MACE-MPA-0 (machine-learned potential) gives IrNi7Ge2Si6 in Pm a volume of the unit cell of 204.9 Å³ and a number of atoms in the cell of 16.
r2SCAN+D3(BJ) predicts that epsilon-indium monoselenide has a volume of the unit cell of 236.7 Å³ and a number of atoms in the cell of 8.
MS-PBEl gives Ca2AgMg in Amm2 a volume of the unit cell of 247.6 Å³ and a number of formula units Z of 2.
HSE06 predicts that Al₃Cu₄Ta in P4/mmm has a volume of the unit cell of 108.4 Å³ and a number of atoms in the cell of 8.